Calculated properties

Na2ErYS4 in P2/m
functional: r2SCAN
electron mass (at 5° from a): 0.52 m_e
electron mass (along b): 0.53 m_e
electron mass (at 5° from the normal to the ab plane): 0.77 m_e

C12H10Cl3N2Sb in P-1
functional: r²SCAN+rVV10
mean Bader basin volume (N): 14.0 Å³
mean Bader basin volume (H): 6.0 Å³
mean Bader basin volume (C): 10.7 Å³
mean Bader basin volume (Sb): 19.4 Å³
mean Bader basin volume (Cl): 32.1 Å³

LaBi3Te6 in P21/m
functional: r²SCAN+rVV10
elastic constant (C11): 65.3 GPa
elastic constant (C12): 24.2 GPa
elastic constant (C13): 21.1 GPa
elastic constant (C22): 64.6 GPa
elastic constant (C23): 19.1 GPa
elastic constant (C33): 44.8 GPa

TiVO4 in C2/m
functional: r²SCAN+U+rVV10
remark: the magnetic order is undecided
magnetic moment: 0.17 μB/atom

RbNiPu2Se4 in Cmcm
functional: r²SCAN+rVV10
magnetic moment: 0.00 μB/atom

NbRuPd in C2/m
functional: r2SCAN
nearest neighbours (Nb–Ru): 2.62 Å
nearest neighbours (Pd–Pd): 2.67 Å

P-4m2 AlGaAs2 (112) [zincblende (110)]/P-4m2 InGaP2 (112) [zincblende (110)] heterostructure, coincidence cell 2
functional: r²SCAN+rVV10 with dielectric-dependent hybrid r²SCAN band edges
remark: not checked against measurements
valence offset (film less substrate): 0.11 eV
conduction offset (film less substrate): 0.06 eV

BaAl4O7 in Pmn21, Tm dopant on a Ba site, in the growth that favours it most
functional: r²SCAN with HSE06 band edges
remark: further charges may be stable
formation energy with Fermi level in mid gap: 0.94 eV

SrMg2In4 in I4/mmm
functional: r2SCAN
mean Bader charge (Sr): 1.33 e
mean Bader charge (In): -0.91 e

Ti4Pt4Ge3Si in Amm2
functional: r2SCAN
volume: 17.4 Å³/atom

ScPt2Si2 in I4/mmm
functional: HISS
theoretical band gap: 0.00 eV

ScMnPd2 (101) surface in P4/mmm
functional: r2SCAN
work function: 3.95 eV

KHC5O4S2 in P21/c
functional: r²SCAN with spin–orbit coupling
r2SCAN gap with the coupling: 0.99 eV

LiCuGa2S4 in I-4
functional: r2SCAN
electron effective mass: 0.27 m_e

Cd3Zn3SeTe5 in P3m1, at 2 GPa
functional: HSE06
theoretical smallest direct gap: 1.201 eV

NiPt2 in Cmcm
functional: r2SCAN
mean Bader basin volume (Ni): 10.0 Å³
mean Bader basin volume (Pt): 15.9 Å³

LaFeSiN in P4/nmm
functional: r2SCAN
bulk modulus: 137 GPa

VB2O4 in C2/c, double counting: following, bands: r2scan, kelvin: 600
functional: r²SCAN+DMFT at 600 K
magnetic ions' share of the states at the poorer edge of the gap by DMFT, taken as 0 if there is no gap or a wide band sets it: 94 %

GaNbO4 in Pnc2
functional: r2SCAN
static dielectric constant: 25.6

BaCaMo4O8 in Amm2, +1.2% uniaxial strain along [001]
functional: PBEsol
lowest optical phonon at the zone centre (negative if imaginary): 83.64 cm⁻¹

Fe2Co2Al in R-3m, (10-110) surface, slab: large
functional: RPBE
adsorption energy of H by RPBE: -0.65 eV
adsorption energy of CH3 by RPBE: 0.47 eV
adsorption energy of H less that of CH3 by RPBE: -1.12 eV

VNi3Se4 in P-43m
functional: optB88-vdW
density of states within about 0.4 eV of the Fermi level: 0.875 states/eV per atom

La2Pt4Sn3As in P-4m2
functional: r2SCAN
density: 11.1 g/cm³

Hf2GaC in R-3m
functional: SevenNet-l3i5 (machine-learned potential)
formation energy: -0.79 eV/atom